First-principles data

Task: estimate the r²SCAN result for BaSrCu2S2F2 [P4mm] (remark: signs depend on the cell's orientation).
Answer: optical-phonon contribution to the Pockels tensor element r13 1.02 pm/V, optical-phonon contribution to the Pockels tensor element r33 -1.39 pm/V and optical-phonon contribution to the Pockels tensor element r51 -0.29 pm/V

Task: estimate the r²SCAN and r²SCAN+rVV10 result for YInS2 [R3m] (remark: signs depend on the cell's orientation).
Answer: optical-phonon contribution to the Pockels tensor element r33 13.3 pm/V, optical-phonon contribution to the Pockels tensor element r22 -7.86 pm/V, optical-phonon contribution to the Pockels tensor element r13 4.17 pm/V and optical-phonon contribution to the Pockels tensor element r51 -1.27 pm/V

Task: estimate the r²SCAN and r²SCAN+rVV10 result for Ba2BiInS5 [Cmc21] (remark: signs depend on the cell's orientation).
Answer: optical-phonon contribution to the Pockels tensor element r51 -4.39 pm/V, optical-phonon contribution to the Pockels tensor element r33 -1.04 pm/V, optical-phonon contribution to the Pockels tensor element r42 -0.34 pm/V, optical-phonon contribution to the Pockels tensor element r23 -0.27 pm/V and optical-phonon contribution to the Pockels tensor element r13 -0.26 pm/V

Q: What does r²SCAN give for Ag3Ga2AlSe6 [I-4] (remark: signs depend on the cell's orientation)?
A: The optical-phonon contribution to the Pockels tensor element r41 is 1.13 pm/V, the optical-phonon contribution to the Pockels tensor element r63 is 0.84 pm/V, the optical-phonon contribution to the Pockels tensor element r13 is 0.04 pm/V and the optical-phonon contribution to the Pockels tensor element r51 is 0.07 pm/V.

Q: What does r²SCAN and r²SCAN+rVV10 give for cadmium telluromolybdate [P-421m] (remark: signs depend on the cell's orientation)?
A: The optical-phonon contribution to the Pockels tensor element r41 is -3.55 pm/V and the optical-phonon contribution to the Pockels tensor element r63 is -1.13 pm/V.

Task: estimate the r²SCAN result for Ga3Al2P3S3 [Pmm2] (remark: signs depend on the cell's orientation).
Answer: optical-phonon contribution to the Pockels tensor element r51 -0.19 pm/V, optical-phonon contribution to the Pockels tensor element r13 -0.24 pm/V, optical-phonon contribution to the Pockels tensor element r23 0.47 pm/V, optical-phonon contribution to the Pockels tensor element r42 0.51 pm/V and optical-phonon contribution to the Pockels tensor element r33 0.08 pm/V

Q: What does r²SCAN and r²SCAN+rVV10 give for MgCdZn2Te4 [I-42m] (remark: signs depend on the cell's orientation)?
A: The optical-phonon contribution to the Pockels tensor element r63 is -0.43 pm/V and the optical-phonon contribution to the Pockels tensor element r41 is -0.23 pm/V.

Q: What does r²SCAN give for YBO2Se [Cmc21] (remark: signs depend on the cell's orientation)?
A: The optical-phonon contribution to the Pockels tensor element r51 is -0.47 pm/V, the optical-phonon contribution to the Pockels tensor element r13 is -0.40 pm/V, the optical-phonon contribution to the Pockels tensor element r42 is -0.17 pm/V, the optical-phonon contribution to the Pockels tensor element r33 is 0.04 pm/V and the optical-phonon contribution to the Pockels tensor element r23 is 0.25 pm/V.

Task: estimate the r²SCAN result for 3C-SiC [F-43m] (remark: signs depend on the cell's orientation).
Answer: optical-phonon contribution to the Pockels tensor element r41 0.41 pm/V

Task: estimate the r²SCAN result for ZnAlAsSe [R3m] (remark: signs depend on the cell's orientation).
Answer: optical-phonon contribution to the Pockels tensor element r33 0.55 pm/V, optical-phonon contribution to the Pockels tensor element r22 -0.12 pm/V, optical-phonon contribution to the Pockels tensor element r51 0.00 pm/V and optical-phonon contribution to the Pockels tensor element r13 -0.05 pm/V

Task: estimate the r²SCAN result for YNbPt2Sn2 [Pmn21] (remark: signs depend on the cell's orientation).
Answer: optical-phonon contribution to the Pockels tensor element r51 0.67 pm/V, optical-phonon contribution to the Pockels tensor element r33 -0.12 pm/V, optical-phonon contribution to the Pockels tensor element r13 0.52 pm/V, optical-phonon contribution to the Pockels tensor element r23 -0.45 pm/V and optical-phonon contribution to the Pockels tensor element r42 -0.48 pm/V

Q: What does r²SCAN give for Cu2CdSiSe2S2 [Fmm2] (remark: signs depend on the cell's orientation)?
A: The optical-phonon contribution to the Pockels tensor element r42 is -0.55 pm/V, the optical-phonon contribution to the Pockels tensor element r23 is -0.23 pm/V, the optical-phonon contribution to the Pockels tensor element r51 is 1.11 pm/V, the optical-phonon contribution to the Pockels tensor element r33 is 0.36 pm/V and the optical-phonon contribution to the Pockels tensor element r13 is 0.71 pm/V.